DFT results

With DFT-r2SCAN, we obtain for BeSnAsP [Cc] a C_V at 50 K of 19.6 J/(mol K), a C_V at 100 K of 43.6 J/(mol K), a C_V at 200 K of 71.6 J/(mol K), a C_V at 298 K of 84.4 J/(mol K), a C_V at 600 K of 95.2 J/(mol K) and a C_V at 1000 K of 98.0 J/(mol K).
Calculations on BaP2O6 [P21/c] with DFT-r2SCAN yield a C_V at 50 K of 33.3 J/(mol K), a C_V at 100 K of 69.3 J/(mol K), a C_V at 200 K of 116.1 J/(mol K), a C_V at 298 K of 145.8 J/(mol K), a C_V at 600 K of 191.7 J/(mol K) and a C_V at 1000 K of 210.6 J/(mol K).
With DFT-r2SCAN, we obtain for Ga2GeSe [I-42d] a C_V at 50 K of 32.0 J/(mol K), a C_V at 100 K of 64.0 J/(mol K), a C_V at 200 K of 87.6 J/(mol K), a C_V at 298 K of 94.0 J/(mol K), a C_V at 600 K of 98.4 J/(mol K) and a C_V at 1000 K of 99.2 J/(mol K).
With r²SCAN+U+rVV10, we obtain for (VO)2F4·3H2O [C2/c] a C_V at 50 K of 36 J/(mol K), a C_V at 100 K of 105 J/(mol K), a C_V at 200 K of 199 J/(mol K), a C_V at 298 K of 250 J/(mol K), a C_V at 600 K of 323 J/(mol K) and a C_V at 1000 K of 360 J/(mol K).
With DFT-r2SCAN, we obtain for A15 Zr3Sn a C_V at 50 K of 39.6 J/(mol K), a C_V at 100 K of 75.6 J/(mol K), a C_V at 200 K of 92.8 J/(mol K), a C_V at 298 K of 96.4 J/(mol K), a C_V at 600 K of 98.8 J/(mol K) and a C_V at 1000 K of 99.6 J/(mol K).
With r²SCAN+rVV10, we obtain for BaCa2As2 [P-3m1] a C_V at 50 K of 48.0 J/(mol K), a C_V at 100 K of 90.0 J/(mol K), a C_V at 200 K of 114.0 J/(mol K), a C_V at 298 K of 119.5 J/(mol K), a C_V at 600 K of 123.5 J/(mol K) and a C_V at 1000 K of 124.0 J/(mol K).
With DFT-r2SCAN, we obtain for Zn3P2S8 [P-4n2] a C_V at 50 K of 73 J/(mol K), a C_V at 100 K of 152 J/(mol K), a C_V at 200 K of 240 J/(mol K), a C_V at 298 K of 278 J/(mol K), a C_V at 600 K of 311 J/(mol K) and a C_V at 1000 K of 320 J/(mol K).
With DFT-r2SCAN, we obtain for NH4ZnBP2O8 [P-1] a C_V at 50 K of 36 J/(mol K), a C_V at 100 K of 87 J/(mol K), a C_V at 200 K of 167 J/(mol K), a C_V at 298 K of 221 J/(mol K), a C_V at 600 K of 313 J/(mol K) and a C_V at 1000 K of 362 J/(mol K).
With DFT-r2SCAN, we obtain for alpha-GaO(OH) a C_V at 50 K of 4.8 J/(mol K), a C_V at 100 K of 18.4 J/(mol K), a C_V at 200 K of 43.6 J/(mol K), a C_V at 298 K of 58.8 J/(mol K), a C_V at 600 K of 79.2 J/(mol K) and a C_V at 1000 K of 88.4 J/(mol K).
Calculations on Tl2HgGeTe4 [I-42m] with r²SCAN+rVV10 yield a C_V at 50 K of 131.2 J/(mol K), a C_V at 100 K of 172.0 J/(mol K), a C_V at 200 K of 191.2 J/(mol K), a C_V at 298 K of 196.0 J/(mol K), a C_V at 600 K of 198.4 J/(mol K) and a C_V at 1000 K of 199.2 J/(mol K).
Calculations on SrPd4O8 [R-3m] with DFT-r2SCAN yield a C_V at 50 K of 38 J/(mol K), a C_V at 100 K of 92 J/(mol K), a C_V at 200 K of 191 J/(mol K), a C_V at 298 K of 247 J/(mol K), a C_V at 600 K of 302 J/(mol K) and a C_V at 1000 K of 316 J/(mol K).
Calculations on KAgTe [P63/mmc] with r²SCAN+rVV10 yield a C_V at 50 K of 42.0 J/(mol K), a C_V at 100 K of 63.0 J/(mol K), a C_V at 200 K of 71.4 J/(mol K), a C_V at 298 K of 73.2 J/(mol K), a C_V at 600 K of 74.4 J/(mol K) and a C_V at 1000 K of 74.7 J/(mol K).
Calculations on MgRu2O6 [P42/mnm] with DFT-r2SCAN yield a C_V at 50 K of 11.7 J/(mol K), a C_V at 100 K of 49.5 J/(mol K), a C_V at 200 K of 121.5 J/(mol K), a C_V at 298 K of 162.9 J/(mol K), a C_V at 600 K of 205.2 J/(mol K) and a C_V at 1000 K of 216.9 J/(mol K).
Calculations on Sr2InMoO6 [P21/c] with r²SCAN+U yield a C_V at 50 K of 38 J/(mol K), a C_V at 100 K of 98 J/(mol K), a C_V at 200 K of 170 J/(mol K), a C_V at 298 K of 203 J/(mol K), a C_V at 600 K of 235 J/(mol K) and a C_V at 1000 K of 244 J/(mol K).
With DFT-r2SCAN, we obtain for Y2P4O13 [C2221] a C_V at 50 K of 51 J/(mol K), a C_V at 100 K of 129 J/(mol K), a C_V at 200 K of 236 J/(mol K), a C_V at 298 K of 302 J/(mol K), a C_V at 600 K of 403 J/(mol K) and a C_V at 1000 K of 445 J/(mol K).
Calculations on SmCrO3 [Pnma] with r²SCAN+U yield a C_V at 50 K of 12.5 J/(mol K), a C_V at 100 K of 35.5 J/(mol K), a C_V at 200 K of 74.5 J/(mol K), a C_V at 298 K of 95.5 J/(mol K), a C_V at 600 K of 116.0 J/(mol K) and a C_V at 1000 K of 121.5 J/(mol K).
With r²SCAN+U, we obtain for rhombohedral FeF3 [R-3c] a C_V at 50 K of 13.6 J/(mol K), a C_V at 100 K of 38.4 J/(mol K), a C_V at 200 K of 68.8 J/(mol K), a C_V at 298 K of 82.4 J/(mol K), a C_V at 600 K of 94.8 J/(mol K) and a C_V at 1000 K of 98.0 J/(mol K). Experiment gives FeF3 (R-3c) a heat capacity of 90.8 J/(mol K).
With DFT-r2SCAN, we obtain for RbF·H2O [Pnma] a C_V at 50 K of 32.0 J/(mol K), a C_V at 100 K of 52.5 J/(mol K), a C_V at 200 K of 69.0 J/(mol K), a C_V at 298 K of 78.0 J/(mol K), a C_V at 600 K of 94.5 J/(mol K) and a C_V at 1000 K of 105.0 J/(mol K).
Calculations on Na5Pr4Ge4O16F [I-4] with DFT-r2SCAN yield a C_V at 50 K of 120 J/(mol K), a C_V at 100 K of 306 J/(mol K), a C_V at 200 K of 504 J/(mol K), a C_V at 298 K of 597 J/(mol K), a C_V at 600 K of 699 J/(mol K) and a C_V at 1000 K of 729 J/(mol K).
Calculations on La2OS2 [Pnma] with DFT-r2SCAN yield a C_V at 50 K of 31.0 J/(mol K), a C_V at 100 K of 69.5 J/(mol K), a C_V at 200 K of 103.0 J/(mol K), a C_V at 298 K of 113.5 J/(mol K), a C_V at 600 K of 121.5 J/(mol K) and a C_V at 1000 K of 123.5 J/(mol K).
Calculations on AlTi2VO6 [P1] with r²SCAN+U yield a C_V at 50 K of 10 J/(mol K), a C_V at 100 K of 51 J/(mol K), a C_V at 200 K of 136 J/(mol K), a C_V at 298 K of 183 J/(mol K), a C_V at 600 K of 229 J/(mol K) and a C_V at 1000 K of 242 J/(mol K).
With r²SCAN+rVV10, we obtain for Ni(ClO4)2 [R-3] a C_V at 50 K of 33 J/(mol K), a C_V at 100 K of 80 J/(mol K), a C_V at 200 K of 136 J/(mol K), a C_V at 298 K of 175 J/(mol K), a C_V at 600 K of 234 J/(mol K) and a C_V at 1000 K of 257 J/(mol K).
Calculations on diopside (CaMgSi2O6) [C2/c] with DFT-r2SCAN yield a C_V at 50 K of 13 J/(mol K), a C_V at 100 K of 53 J/(mol K), a C_V at 200 K of 123 J/(mol K), a C_V at 298 K of 165 J/(mol K), a C_V at 600 K of 218 J/(mol K) and a C_V at 1000 K of 237 J/(mol K). Experiment gives it a heat capacity of 166.36 J/(mol K) (diopside, 298 K).
Calculations on TlSb3F18 [P-3] with r²SCAN+rVV10 yield a C_V at 50 K of 117 J/(mol K), a C_V at 100 K of 238 J/(mol K), a C_V at 200 K of 374 J/(mol K), a C_V at 298 K of 444 J/(mol K), a C_V at 600 K of 517 J/(mol K) and a C_V at 1000 K of 537 J/(mol K).
With r²SCAN+rVV10, we obtain for NiMnS4 [C2/m] a C_V at 50 K of 19.2 J/(mol K), a C_V at 100 K of 61.2 J/(mol K), a C_V at 200 K of 113.4 J/(mol K), a C_V at 298 K of 131.4 J/(mol K), a C_V at 600 K of 144.6 J/(mol K) and a C_V at 1000 K of 147.6 J/(mol K).
With DFT-r2SCAN, we obtain for cubic HgF2 a C_V at 50 K of 22.8 J/(mol K), a C_V at 100 K of 44.1 J/(mol K), a C_V at 200 K of 63.0 J/(mol K), a C_V at 298 K of 69.0 J/(mol K), a C_V at 600 K of 73.2 J/(mol K) and a C_V at 1000 K of 74.4 J/(mol K).
With DFT-r2SCAN, we obtain for RuNbO4 [I41md] a C_V at 50 K of 11.4 J/(mol K), a C_V at 100 K of 39.0 J/(mol K), a C_V at 200 K of 85.8 J/(mol K), a C_V at 298 K of 111.6 J/(mol K), a C_V at 600 K of 137.4 J/(mol K) and a C_V at 1000 K of 145.2 J/(mol K).
With DFT-r2SCAN, we obtain for Ba(ClO4)2·3H2O [P63/m] a C_V at 50 K of 88 J/(mol K), a C_V at 100 K of 158 J/(mol K), a C_V at 200 K of 244 J/(mol K), a C_V at 298 K of 300 J/(mol K), a C_V at 600 K of 384 J/(mol K) and a C_V at 1000 K of 426 J/(mol K).
With r²SCAN+U, we obtain for Na3Co(NO2)6 [R-3] a C_V at 50 K of 81 J/(mol K), a C_V at 100 K of 194 J/(mol K), a C_V at 200 K of 308 J/(mol K), a C_V at 298 K of 365 J/(mol K), a C_V at 600 K of 460 J/(mol K) and a C_V at 1000 K of 508 J/(mol K).
With r²SCAN+rVV10, we obtain for CuH10C10P2O2I [C2] a C_V at 50 K of 86 J/(mol K), a C_V at 100 K of 140 J/(mol K), a C_V at 200 K of 216 J/(mol K), a C_V at 298 K of 286 J/(mol K), a C_V at 600 K of 432 J/(mol K) and a C_V at 1000 K of 523 J/(mol K).
With DFT-r2SCAN, we obtain for AgAlS2 [R-3m] a C_V at 50 K of 24.0 J/(mol K), a C_V at 100 K of 46.8 J/(mol K), a C_V at 200 K of 76.4 J/(mol K), a C_V at 298 K of 87.6 J/(mol K), a C_V at 600 K of 96.4 J/(mol K) and a C_V at 1000 K of 98.4 J/(mol K).
Calculations on ZnInCrSe4 [Imma] with DFT-r2SCAN yield a C_V at 50 K of 55.3 J/(mol K), a C_V at 100 K of 116.9 J/(mol K), a C_V at 200 K of 156.1 J/(mol K), a C_V at 298 K of 165.9 J/(mol K), a C_V at 600 K of 172.2 J/(mol K) and a C_V at 1000 K of 173.6 J/(mol K).